With r2SCAN+D3(BJ), we obtain for hexagonal zirconium ditelluride (space group P6₃mc, No. 186) (+1.2% uniaxial strain along [11-20]) (remark: doubtful: the cell may not be fully relaxed) a shortest distance from Zr to its first shell of neighbours of 2.897 Å and a longest distance from Zr to its first shell of neighbours of 2.914 Å.